Formula	Space group	Method	Result
GeVO4	Cmmm	r2SCAN+U	root-mean-square displacement of Ge along one axis at 298 K 0.053 Å; root-mean-square displacement of V along one axis at 298 K 0.056 Å; root-mean-square displacement of O along one axis at 298 K 0.064 Å
CrFeB2	Pmc2_1	r2SCAN	Cr 3d partial density of states at the Fermi level per eV per Cr atom 0.96; Fe 3d partial density of states at the Fermi level per eV per Fe atom 0.53; B 2p partial density of states at the Fermi level per eV per B atom 0.079